Computed values

| compound | symmetry | functional | cell volume per atom [Å3/atom] |
|---|---|---|---|
| Ti2Be2InC2 | R-3m | r2SCAN | 11.5 |
| B2 MgLi | Pm-3m | PBE | 20.2 |